Simulation summary

1T-tantalum(IV) telluride (P-3m1) by r2SCAN+rVV10 => formation energy -0.4 eV/atom
KLiPaS₃ (Cmcm) by r2SCAN => energy above hull 0.0 meV/atom, cohesive energy 4.73 eV/atom, density 4.11 g/cm³, formation energy with spin-orbit coupling -1.781 eV/atom